When the (100) surface of Nb4W5 in I4/mmm (19.2 Å film) is calculated with HSE06 (remark: doubtful: it includes the strain energy of another functional's geometry), the surface energy γ is 3.9 J/m².
When the (411) surface plane of barium palladium hafnium oxide (BaPd3Hf4O12) in Im-3 is calculated with r2SCAN+rVV10 (remark: may be polar), the surface energy γ is 1.7 J/m².
When the (11-3) surface plane of double perovskite Sr2EuSbO6 is calculated with r2SCAN, the surface energy γ is 1.2 J/m².
When the (100) surface of Tl2Ti4O9 in C2/m is calculated with r2SCAN, the surface energy γ is 0.1 J/m².
When the (02-21) surface plane of barium palladium oxide (Ba9Pd6O2) in R-3 is calculated with PBEsol, the surface energy γ is 0.5 J/m².
When the (-111) surface plane of Y15Ga3TeS11 in P1 is calculated with r2SCAN, the surface energy γ is 0.8 J/m².
We ran r2SCAN on the (10-1) surface plane of intermetallic Ti4TaIr in C2/m and found that its surface energy γ is 2.1 J/m².
When the (201) surface plane of scandium zirconium phosphide (Sc3ZrP4) in Cmmm is calculated with r2SCAN, the surface energy γ is 0.8 J/m².